Within r²SCAN+rVV10, Ag(C4H6N2S)(NO3) (P-1) is found to have a total spin moment of 0.00 μB per formula unit.
Within r²SCAN+rVV10, ZnCoSrP (#129) is found to have a total spin moment of 0.49 μB per formula unit.
Within r2SCAN meta-GGA, FeAgKTe2 (#67) is found to have a total spin moment of 0.00 μB per formula unit.
Within r²SCAN+rVV10, EuK2SiSe5 (#14) is found to have a total spin moment of 7.00 μB per formula unit.
Within rev-vdW-DF2, BiBa2TlAsF5 (#156) is found to have a total spin moment of 0.00 μB per formula unit.
Within revPBE, PbFe4Si3 (#146) (remark: another spin order may be lower) is found to have a total spin moment of 4.16 μB per formula unit.
Within r2SCAN meta-GGA, La3GeN (#62) is found to have a total spin moment of 1.61 μB per formula unit.
MoRb3OCl4 (#123) was studied in r²SCAN+rVV10, where its total spin moment equals 0.75 μB per formula unit.
Within DFT (PBEsol), 1:2 ordered perovskite Nb2NiBa3O9 (remark: other calculations of this phase find no net moment) is found to have a total spin moment of 2.00 μB per formula unit.
Within HSE06 hybrid DFT, NaGeS2 (#10) is found to have a total spin moment of 0.00 μB per formula unit.
Within r2SCAN meta-GGA, Ti3FeMnO8 (#8) (remark: not the ground state) is found to have a total spin moment of 9.00 μB per formula unit.
NiRbCsF6 (#216) was studied in r2SCAN meta-GGA, where its total spin moment equals 0.00 μB per formula unit.
AgF3 (#14) was studied in r2SCAN meta-GGA, where its total spin moment equals 0.00 μB per formula unit.
Ti3NbRu3Co (P4mm) was studied in r2SCAN meta-GGA (remark: another spin order may be lower), where its total spin moment equals 1.82 μB per formula unit.
Cd7Be8SnO16 (I-4) was studied in r²SCANh, where its total spin moment equals 0.00 μB per formula unit.
Within PBE+D3, UO2 (#225) is found to have a total spin moment of 2.00 μB per formula unit.